compound, symmetry, functional, remark, result
TaScCa2O6, P4/mmm, DFT-LDA, -, heat of formation -3.45 eV per atom
AgSiF5, C2/c, r2SCAN meta-GGA, -, stiffness matrix element C44 15.6 GPa; stiffness matrix element C55 32.9 GPa; stiffness matrix element C66 1.6 GPa; stiffness matrix element C15 11.3 GPa; stiffness matrix element C25 -3.9 GPa; stiffness matrix element C35 19.8 GPa
cubic TaC(100)/orthorhombic Cu3PSe4(010) interface, -, r²SCAN+rVV10 with HSE06 band edges, this method failed a lab check: a barrier's change between two metals on one substrate, Φ_Bn 0.55 eV; Φ_Bp 0.52 eV
Fe2Sr3O4I2, I4/mmm, DFT (PBEsol), -, V/N 19.0 Å³ per atom